compound; space group; functional; highest electromechanical coupling k² in the thickness-shear mode [%]; highest transverse thin-film piezoelectric coefficient e31,f [C/m²]; (e31,f²/ε)_max [GPa]
Ga5Y3SiO14; No. 143; DFT-r2SCAN; 17.5; 2.08; 19.2
niocalite (NbCa7Si4O17F); -; DFT-r2SCAN; 7.9; 0.67; 3.9
V9S8; No. 1; r2SCAN+U and HSE06; 9.6; 1.28; 7.3
Zn3In2S6; P3m1; r2SCAN+rVV10 and r2SCAN; 1.5; 0.11; 0.1
CuAlSnSe4; I-4; r2SCAN+rVV10 and r2SCAN; 1.0; 0.17; 0.34
MgAgAs-type PdErSb; -; DFT-r2SCAN; 1.2; 0.35; 0.76
Mo2SeS3; No. 187; r2SCAN+rVV10 and r2SCAN; 0.0; 0.00; 0
YHSe; No. 187; DFT-r2SCAN; 1.2; 0.38; 1.3
FeNiO3; No. 146; r2SCAN+U and HSE06; 1.0; 0.60; 2.4
Zn2TeSe; No. 122; r2SCAN+rVV10 and r2SCAN; 0.0; 0.02; 0
I-copper tungsten selenide; -; r2SCAN+rVV10 and r2SCAN; 0.4; 0.06; 0.06
WNiDyNaO6; No. 4; r2SCAN+U and HSE06; 2.8; 0.43; 1.3
CaCo3C4O12; No. 1; r2SCAN+U and HSE06; 4.7; 0.72; 6.4
CrTiSbO6; P42nm; r2SCAN+U and HSE06; 1.2; 0.60; 2.2
ZnCd3Te4; No. 215; r2SCAN+rVV10 and r2SCAN; 0.2; 0.07; 0
AlMgLiF6; No. 150; DFT-r2SCAN; 0.2; 0.14; 0.39